crystal; symmetry; theory; remark; result
KSn2Cl5; I4/mcm; GGA-PBE; -; "volume of the conventional unit cell 943.3 Å³; number of atoms in the cell 32; volume per atom 29.48 Å³"
NiCo3Mn4; P4/mmm; r²SCAN; -; "volume of the conventional unit cell 93.67 Å³; number of atoms in the cell 8; volume per atom 11.71 Å³"
NbAlO4; P2_1/c; SevenNet-l3i5 (machine-learned potential); -; "volume of the conventional unit cell 115.9 Å³; number of formula units Z 2"
NiAg2SrCl8; P2/m; r²SCAN+U+rVV10; -; "volume of the conventional unit cell 286.6 Å³; number of formula units Z 1"
B4AlPSb4; R3m; r²SCAN; -; volume of the conventional unit cell (hexagonal axes, Z = 3) 558.9 Å³
CuAuF6; R-3; HISS; -; "volume of the conventional unit cell (hexagonal axes) 367.3 Å³; number of formula units Z 3; volume per atom 15.31 Å³"
CaMgO2; P4/nmm; vdW-DF3-opt2; -; "volume of the conventional unit cell 102.0 Å³; number of atoms in the cell 8; volume per atom 12.75 Å³"
CaAu2SiSe2Te2; C2; rev-vdW-DF2; doubtful: the cell's symmetry or starting geometry may have kept it from a lower structure; "volume of the conventional unit cell 429.5 Å³; number of atoms in the cell 16"
Cs2InCrCl6; Fm-3m; GGA-PBEsol; not the ground state; "volume of the conventional unit cell 1157 Å³; number of formula units Z 4"
Ag2B; P6_3/mmc; SCAN; -; "volume of the conventional unit cell 83.78 Å³; number of formula units Z 2"
Nb5ZrCN5; P3m1; r²SCAN; -; "volume of the conventional unit cell 131.7 Å³; number of formula units Z 1"
InNaF4; P3_1; r²SCAN; -; "volume of the conventional unit cell 469.1 Å³; number of atoms in the cell 36"